When holes in BaLa₂Ti₃O₁₀ (Cmcm, orthorhombic) is calculated with HSE06 with spin–orbit coupling, the Seebeck coefficient α for a doping density of 1e+18/cm³ at 900 K is 827 uV/K, the Seebeck coefficient α for a doping density of 1e+19/cm³ at 900 K is 629 uV/K, the Seebeck coefficient α for a doping density of 1e+20/cm³ at 900 K is 431 uV/K and the Seebeck coefficient α for a doping density of 1e+21/cm³ at 900 K is 236 uV/K.
We ran r2SCAN+rVV10 on P63/mmc NiAs(10-10) on R-3c InF3(0001) and found that its shortest interatomic distance across the interface is 1.97 Å and its interface dipole barrier is -1.30 eV.
When ZrPd9In2 (P4/mmm) is calculated with DFT (r2SCAN), the ρ × λ (worst axis) is 30.2 ×10⁻¹⁶ Ω m².
When La₂PbI₂ (R-3m, rhombohedral) ((001) in-plane biaxial strain of +1%) is calculated with PET-OMat-S+D3(BJ) (machine-learned potential), the elastic strain energy is 0.886 meV per atom and the mean biaxial stress (tension positive) is 0.361 GPa.
We ran r2SCAN+U on Mn₂O(PO₄) (P2₁/c, monoclinic) and found that its formation energy per atom is -2.3 eV atom⁻¹.
We ran DFT (r2SCAN) on SmMg₂H₇ (P4₁2₁2, tetragonal) (T = 300 K) and found that its third- to second-order force ratio F3/F2 in percent at classical thermal displacements is 19, its percent 4-phonon contribution to τ⁻¹ of heat-carrying phonons is 14 and its percentage contribution of tunneling to thermal conductivity is 31.
When interstitial Y in Y4Zr3O12 (P-1) is calculated with hybrid DFT (HSE06), the (3+/2+) triple donor level above the valence band is 4.35 eV and the (3+/2+) triple donor level below the conduction band is 1.48 eV.
When Mn₃ZnC (Pm-3m, cubic) is calculated with DFT (r2SCAN), the intraband plasma frequency is 3.88 eV, the rms Fermi velocity ⟨v_F²⟩^(1/2) is 4.39 ×10⁵ m/s, the ρλ is 15.3 ×10⁻¹⁶ Ω m² and the transport spin polarization is 38 %.